Simulation summary

At the MACE-MPA-0 (machine-learned potential) level, orthorhombic Pb₃ZrSn₂O₉ (lead zirconium tin oxide) in Amm2, No. 38 shows a cell volume V (Z = 2) of 440.3 Å³.